orthorhombic KCa2CuO2Cl3 in Pmma, orthorhombic
functional: DFT-r2SCAN
net magnetization: 0.00 μ_B/atom